DFT results

Crystal	Symmetry	Theory	Result
SrRhPb	C2/m	DFT (r2SCAN)	energy above hull (E_hull) 0.0 meV atom⁻¹; atomization energy per atom 3.88 eV/atom; density of states at the Fermi energy 0.45 per eV per atom; γ_band 3.21 mJ/(mol K²); volumetric mass density 8.17 g/cm³; energy of formation including the spin-orbit interaction -0.534 eV/atom
SrMnGa₃	Pm-3m	DFT (r2SCAN)	energy above hull (E_hull) 103 meV atom⁻¹; atomization energy per atom 3.06 eV/atom; density of states at the Fermi energy 0.07 per eV per atom; γ_band 0.75 mJ/(mol K²); volumetric mass density 5.52 g/cm³